[r²SCAN] Sr2NiAuP2 (P-6m2): unscreened plasma energy of free electrons = 3.53 eV, least unscreened plasma energy over polarisations = 0.33 eV, lowest plasmon = 13.52 eV, sunlight absorbed by an opaque piece = 58 %, daylight through a 10 nm film = 44 %, width of hyperbolic range = 0.23 eV
[r²SCAN] Sc₃Ni₂Al (No. 123): unscreened plasma energy of free electrons = 4.98 eV, least unscreened plasma energy over polarisations = 4.42 eV, lowest plasmon = 13.74 eV, sunlight absorbed by an opaque piece = 45 %, daylight through a 10 nm film = 35 %, width of hyperbolic range = 0.00 eV
[r²SCAN] Zr₃PdPt₂ZnIn₂ (No. 38): unscreened plasma energy of free electrons = 3.03 eV, least unscreened plasma energy over polarisations = 0.96 eV, lowest plasmon = 13.10 eV, sunlight absorbed by an opaque piece = 45 %, daylight through a 10 nm film = 18 %, width of hyperbolic range = 0.39 eV
[r²SCAN] Hf₂MoZn (No. 123): unscreened plasma energy of free electrons = 4.81 eV, least unscreened plasma energy over polarisations = 4.18 eV, lowest plasmon = 17.56 eV, sunlight absorbed by an opaque piece = 43 %, daylight through a 10 nm film = 23 %, width of hyperbolic range = 0.00 eV
[r²SCAN] CaCu₅In (No. 119): unscreened plasma energy of free electrons = 4.89 eV, least unscreened plasma energy over polarisations = 4.47 eV, lowest plasmon = 11.91 eV, plasmonic quality −ε1/ε2 at 633 nm = 1.5, sunlight absorbed by an opaque piece = 27 %, daylight through a 10 nm film = 41 %
[r²SCAN] ScZrAu₂Ga₂ (No. 187): unscreened plasma energy of free electrons = 3.13 eV, least unscreened plasma energy over polarisations = 2.92 eV, lowest plasmon = 13.24 eV, sunlight absorbed by an opaque piece = 48 %, daylight through a 10 nm film = 22 %, width of hyperbolic range = 0.00 eV
[r²SCAN] YSc2Cu2Ga2 (R-3m): unscreened plasma energy of free electrons = 2.17 eV, least unscreened plasma energy over polarisations = 1.83 eV, lowest plasmon = 13.44 eV, plasmonic quality −ε1/ε2 at 633 nm = 0.01, sunlight absorbed by an opaque piece = 46 %, daylight through a 10 nm film = 29 %
[r²SCAN] La6CoIrPt2 (R3): unscreened plasma energy of free electrons = 1.95 eV, least unscreened plasma energy over polarisations = 1.88 eV, lowest plasmon = 10.90 eV, plasmonic quality −ε1/ε2 at 633 nm = 0.14, sunlight absorbed by an opaque piece = 45 %, daylight through a 10 nm film = 30 %
[r²SCAN] La3Mg7Sn4 (C2/m): unscreened plasma energy of free electrons = 1.93 eV, least unscreened plasma energy over polarisations = 1.73 eV, lowest plasmon = 12.28 eV, sunlight absorbed by an opaque piece = 45 %, daylight through a 10 nm film = 22 %, width of hyperbolic range = 0.00 eV
[r²SCAN] HfAgAuZn (No. 216): unscreened plasma energy of free electrons = 4.82 eV, lowest plasmon = 12.54 eV, interband onset = 0.47 eV, plasmonic quality −ε1/ε2 at 633 nm = 0.41, sunlight absorbed by an opaque piece = 45 %, daylight through a 10 nm film = 40 %
[r2SCAN+rVV10] Ge₅AsTe₄ (No. 139): unscreened plasma energy of free electrons = 4.84 eV, least unscreened plasma energy over polarisations = 2.33 eV, lowest plasmon = 5.69 eV, plasmonic quality −ε1/ε2 at 633 nm = 0.85, sunlight absorbed by an opaque piece = 25 %, daylight through a 10 nm film = 9 %
[r²SCAN] ScCuAgGa (F-43m): unscreened plasma energy of free electrons = 4.94 eV, lowest plasmon = 13.37 eV, sunlight absorbed by an opaque piece = 46 %, daylight through a 10 nm film = 25 %, mean interband ε2 from 800 to 2500 nm = 17